According to r2SCAN, Li4Nd3Ge4 (Immm) has a unit cell volume (22 atoms) of 445.9 Å³. According to r2SCAN, CaPbSn (R3m) has a unit cell volume (hexagonal axes, Z = 3) of 294.4 Å³. According to vdW-DF-cx, CaAlSi (I41md) has a cell volume V (Z = 4) of 260.6 Å³ and a volume per atom of 21.71 Å³. According to r2SCAN, Zn2ScInAl2O8 (C2/m) has a volume of the unit cell of 303.8 Å³ and a number of formula units Z of 2. At the PBE level, Y2Co7B3 (P6/mmm) shows a volume of the unit cell (Z = 2) of 278.6 Å³ and a volume per atom of 11.61 Å³. According to r2SCAN, Pd12ZnAl3 (P4/mmm) has a conventional cell volume (16 atoms) of 232.3 Å³ and a volume per atom of 14.52 Å³. According to r2SCAN, CoCu4Al7 (Cmm2) has a volume of the conventional unit cell (Z = 2) of 330.2 Å³. At the HSE06 level, Ni4MgSb (C2/m) shows a unit cell volume of 154.2 Å³ and a number of atoms in the cell of 12. According to MS2, thiospinel CuRh2S4 has a cell volume (56 atoms) of 945.8 Å³. According to r2SCAN, CuAl8 (I4/mmm) has a unit cell volume (Z = 2) of 276.5 Å³. According to r2SCAN+rVV10, Zr8SiC3 (R-3m) has a unit cell volume (hexagonal axes) of 677.8 Å³, a number of atoms in the cell of 36 and a volume per atom of 18.83 Å³. According to r2SCAN, Li2ReRu2Rh3 (P-6m2) has a unit cell volume of 109.4 Å³, a number of atoms in the cell of 8 and a volume per atom of 13.68 Å³.